## amorphous indium tin zinc oxide (Sn/(In+Sn+Zn) = 0.35, Zn/(In+Sn+Zn) = 0.27)
DFT-r2SCAN results
remark: a learned potential made the glass
dielectric constant κ (static): 14.933

## a-Ta0.58Ge0.42Ox
DFT-r2SCAN results
remark: a learned potential made the glass
dielectric constant κ (static): 12.868

## amorphous aluminum hafnium oxynitride (Al0.5Hf0.5O1.317N0.289)
DFT-r2SCAN results
remark: a learned potential made the glass
dielectric constant κ (static): 14.5

## amorphous silicon boron aluminum oxynitride (Si0.39B0.35Al0.26O0.883N0.541)
DFT-r2SCAN results
remark: a learned potential made the glass
dielectric constant κ (static): 6.281

## a-Y0.56Hf0.27Al0.12Ta0.05Ox
DFT-r2SCAN results
remark: a learned potential made the glass
dielectric constant κ (static): 18.058

## a-Si0.76Y0.24Ox
DFT-r2SCAN results
remark: a learned potential made the glass
dielectric constant κ (static): 6.743

## a-Ta0.55Ga0.27Pb0.18Ox
DFT-r2SCAN results
remark: a learned potential made the glass
dielectric constant κ (static): 18.006

## amorphous Hf95Ta5 oxide
DFT-r2SCAN results
remark: a learned potential made the glass
dielectric constant κ (static): 19.603

## a-Al0.6Si0.4Ox
DFT-r2SCAN results
remark: a learned potential made the glass
dielectric constant κ (static): 6.395

## a-Sn0.61Al0.21Mg0.18Ox
DFT-r2SCAN results
remark: a learned potential made the glass
dielectric constant κ (static): 13.739

## amorphous Ta82Si18 oxide
DFT-r2SCAN results
remark: a learned potential made the glass
dielectric constant κ (static): 13.859

## amorphous Nb47Ti38Si15 oxide
DFT-r2SCAN results
remark: a learned potential made the glass
dielectric constant κ (static): 18.544